Task: estimate the RPBE result for a CaPtIn(210) slab [Pnma] (remark: on (210), O next to Ca, H to Pt).
Answer: DFT-RPBE H2O dissociation barrier relative to the adsorbed molecule 0.31 eV, RPBE energy of the H2O dissociation transition state relative to the gas-phase molecule and clean surface -0.254 eV and RPBE dissociative adsorption energy of H2O (adjacent fragments) -0.86 eV